Cs2RbAuF6 (Fm-3m) by r2SCAN meta-GGA → principal component of the electric field gradient at the cesium site 0.00 ×10²¹ V/m², principal component of the electric field gradient at the rubidium site 0.018 ×10²¹ V/m², quadrupole asymmetry parameter for rubidium 0.00, magnitude of the Rb quadrupole coupling constant 0.059 MHz, highest nuclear quadrupole resonance frequency of rubidium 0.030 MHz, principal component of the electric field gradient at the gold site 0.00 ×10²¹ V/m²
CrRh6Ir2 (C2/m) by r2SCAN meta-GGA → principal component of the electric field gradient at the chromium site 0.74 ×10²¹ V/m², quadrupole asymmetry parameter for chromium 0.72, magnitude of the Cr quadrupole coupling constant 2.69 MHz, highest nuclear quadrupole resonance frequency of chromium 1.46 MHz